First-principles data

- SrMnSi [P4/nmm, No. 129]: r2SCAN convex hull distance ΔE_hull 0.0 meV per atom, crystal binding energy relative to isolated atoms 3.69 eV/atom, DOS(EF) 0.03 per eV per atom, bare linear specific-heat coefficient γb 0.21 mJ/(mol K²), density ρ 4.03 g/cm^3